{"formula": "Ti3Cu4Ga4", "sg": "Immm", "xc": "r²SCAN", "bulk modulus B0 [GPa]": 134}
{"formula": "AgPSe2", "sg": "P212121", "xc": "r2SCAN+rVV10 and r2SCAN", "remark": "signs depend on the cell's orientation", "piezoelectric charge coefficient d14 [pC/N]": -1.8, "piezoelectric charge coefficient d25 [pC/N]": -4.4, "piezoelectric charge coefficient d36 [pC/N]": -6.1}